| Compound | Symmetry | Functional | Formation energy [eV per atom] |
|---|---|---|---|
| Rb2LiRhBr6 | P-3m1 | hybrid DFT (HSE06) | -1.4 |
| CaAl2P2 | P63/mmc | DFT (r2SCAN) | -0.9 |
| Hg3Mg3Se5Te | P3m1 | DFT (PBEsol) | -0.6 |
| K3Ag2PdBr9 | P-3m1 | r2SCAN+rVV10 | -1.0 |
| Cu3GeSe4 | I-42m | DFT (r2SCAN) | -0.3 |
| YCrFeCoC | Pmmm | DFT (LDA) | 0.0 |
| RaCN2 | R-3m | r2SCAN+rVV10 | -0.9 |
| MgGeF6 | P312 | DFT (r2SCAN) | -3.1 |